Formula & Space group & System & Method & Result \\
\hline
σ-AlTa$_{2}$ & P4$_{2}$/mnm & evaluated at temperature T = 300 K & DFT-r2SCAN & frequency below which phonons contribute 50% of κ$_{L}$ in 100 nm grains 85 1/cm; frequency below which phonons contribute 90% of κ$_{L}$ in 100 nm grains 163 1/cm \\
Ga$_{2}$Sr$_{3}$As$_{4}$ & C2/c & evaluated at temperature T = 300 K & r2SCAN+rVV10 & frequency below which phonons contribute 50% of κ$_{L}$ in 100 nm grains 45 1/cm; frequency below which phonons contribute 90% of κ$_{L}$ in 100 nm grains 120 1/cm \\
GaZnON & Pmc2$_{1}$ & evaluated at temperature T = 600 K & DFT-r2SCAN & frequency below which phonons contribute 50% of κ$_{L}$ in 100 nm grains 103 1/cm; frequency below which phonons contribute 90% of κ$_{L}$ in 100 nm grains 225 1/cm \\
BaAs$_{2}$O$_{6}$ & P$\bar{3}$1m & evaluated at temperature T = 600 K & DFT-r2SCAN & frequency below which phonons contribute 50% of κ$_{L}$ in 100 nm grains 118 1/cm; frequency below which phonons contribute 90% of κ$_{L}$ in 100 nm grains 377 1/cm \\
Ca$_{5}$GeBr$_{12}$ & C2/m & evaluated at temperature T = 300 K & r2SCAN+rVV10 & frequency below which phonons contribute 50% of κ$_{L}$ in 100 nm grains 44 1/cm; frequency below which phonons contribute 90% of κ$_{L}$ in 100 nm grains 89 1/cm \\
GaBeCuSe$_{3}$ & Cm & evaluated at temperature T = 600 K & DFT-r2SCAN & frequency below which phonons contribute 50% of κ$_{L}$ in 100 nm grains 55 1/cm; frequency below which phonons contribute 90% of κ$_{L}$ in 100 nm grains 125 1/cm \\
Zr$_{3}$O$_{3}$N$_{2}$ & Cmcm & evaluated at temperature T = 300 K & DFT-r2SCAN & frequency below which phonons contribute 50% of κ$_{L}$ in 100 nm grains 103 1/cm; frequency below which phonons contribute 90% of κ$_{L}$ in 100 nm grains 273 1/cm \\
GaCd$_{2}$CuSe$_{4}$ & I$\bar{4}$2m & evaluated at temperature T = 300 K & r2SCAN+rVV10 & frequency below which phonons contribute 50% of κ$_{L}$ in 100 nm grains 36 1/cm; frequency below which phonons contribute 90% of κ$_{L}$ in 100 nm grains 97 1/cm \\
PdNiY$_{2}$O$_{6}$ & P2$_{1}$/c & evaluated at temperature T = 300 K & r2SCAN+U & frequency below which phonons contribute 50% of κ$_{L}$ in 100 nm grains 82 1/cm; frequency below which phonons contribute 90% of κ$_{L}$ in 100 nm grains 245 1/cm \\
TiCoF$_{6}$ & R$\bar{3}$ & evaluated at temperature T = 300 K & r2SCAN+U & frequency below which phonons contribute 50% of κ$_{L}$ in 100 nm grains 76 1/cm; frequency below which phonons contribute 90% of κ$_{L}$ in 100 nm grains 307 1/cm \\
C$_{8}$H$_{10}$O$_{8}$P$_{2}$U & P2$_{1}$/c & evaluated at temperature T = 300 K & r2SCAN+rVV10 & frequency below which phonons contribute 50% of κ$_{L}$ in 100 nm grains 34 1/cm; frequency below which phonons contribute 90% of κ$_{L}$ in 100 nm grains 186 1/cm \\
LaNiO$_{4}$ & P$\bar{1}$ & evaluated at temperature T = 300 K & r2SCAN+U & frequency below which phonons contribute 50% of κ$_{L}$ in 100 nm grains 88 1/cm; frequency below which phonons contribute 90% of κ$_{L}$ in 100 nm grains 276 1/cm \\
VMn$_{2}$O$_{6}$ & P4$_{2}$/mnm & evaluated at temperature T = 600 K & r2SCAN+U & frequency below which phonons contribute 50% of κ$_{L}$ in 100 nm grains 158 1/cm; frequency below which phonons contribute 90% of κ$_{L}$ in 100 nm grains 340 1/cm \\
Gd4B4O11F2 & C2/c & at 600 K & DFT-r2SCAN & frequency below which phonons contribute 50% of κ$_{L}$ in 100 nm grains 63 1/cm; frequency below which phonons contribute 90% of κ$_{L}$ in 100 nm grains 569 1/cm \\
PdK$_{2}$S$_{2}$ & Immm & evaluated at temperature T = 300 K & DFT-r2SCAN & frequency below which phonons contribute 50% of κ$_{L}$ in 100 nm grains 78 1/cm; frequency below which phonons contribute 90% of κ$_{L}$ in 100 nm grains 150 1/cm \\
Ga$_{5}$CuS$_{8}$ & P$\bar{4}$2m & evaluated at temperature T = 600 K & DFT-r2SCAN & frequency below which phonons contribute 50% of κ$_{L}$ in 100 nm grains 56 1/cm; frequency below which phonons contribute 90% of κ$_{L}$ in 100 nm grains 115 1/cm \\
La$_{2}$GeO$_{7}$C & P$\bar{1}$ & evaluated at temperature T = 600 K & DFT-r2SCAN & frequency below which phonons contribute 50% of κ$_{L}$ in 100 nm grains 59 1/cm; frequency below which phonons contribute 90% of κ$_{L}$ in 100 nm grains 334 1/cm \\
ZnSO4·H2O & C2/c & at 300 K & DFT-r2SCAN & frequency below which phonons contribute 50% of κ$_{L}$ in 100 nm grains 70 1/cm \\
MnSn$_{2}$B$_{2}$O$_{6}$ & C2/m & evaluated at temperature T = 600 K & r2SCAN+U+rVV10 & frequency below which phonons contribute 50% of κ$_{L}$ in 100 nm grains 47 1/cm; frequency below which phonons contribute 90% of κ$_{L}$ in 100 nm grains 194 1/cm \\
Sr4SbAsO & I4mm & at 600 K & r2SCAN+rVV10 & frequency below which phonons contribute 50% of κ$_{L}$ in 100 nm grains 53 1/cm; frequency below which phonons contribute 90% of κ$_{L}$ in 100 nm grains 223 1/cm \\
Ba6AsP3 & R3 & at 300 K & r2SCAN+rVV10 & frequency below which phonons contribute 50% of κ$_{L}$ in 100 nm grains 35 1/cm; frequency below which phonons contribute 90% of κ$_{L}$ in 100 nm grains 97 1/cm \\
Ba2ScGaS5 & Cmc21 & at 600 K & r2SCAN+rVV10 & frequency below which phonons contribute 50% of κ$_{L}$ in 100 nm grains 52 1/cm; frequency below which phonons contribute 90% of κ$_{L}$ in 100 nm grains 161 1/cm \\
DyO$_{2}$H$_{2}$Cl & P2$_{1}$/m & evaluated at temperature T = 300 K & r2SCAN+rVV10 & frequency below which phonons contribute 50% of κ$_{L}$ in 100 nm grains 70 1/cm \\
germanium arsenide & R3m & evaluated at temperature T = 600 K & r2SCAN+rVV10 & frequency below which phonons contribute 50% of κ$_{L}$ in 100 nm grains 74 1/cm; frequency below which phonons contribute 90% of κ$_{L}$ in 100 nm grains 116 1/cm \\